r2SCAN predicts that triclinic Ga3InSe6 (No. 1) has a density of 4.96 g/cm³, an energy above competing phases of 15 meV/atom and a cohesive energy of 3.30 eV/atom.
r2SCAN+rVV10 predicts that tetragonal InRbSb2 (No. 138) has a density of 4.69 g/cm³ and a cohesive energy of 2.66 eV/atom.
PBE gives hexagonal Be3Co2Hf (No. 191) a density of 8.10 g/cm³, an energy above competing phases of -10 meV/atom, a cohesive energy of 4.94 eV/atom and a states at Fermi level of 0.91 per eV per atom.
PBE gives cubic Re3As7 (No. 229) a density of 10.38 g/cm³, an energy above competing phases of -14 meV/atom, a cohesive energy of 4.49 eV/atom and a states at Fermi level of 0.67 per eV per atom.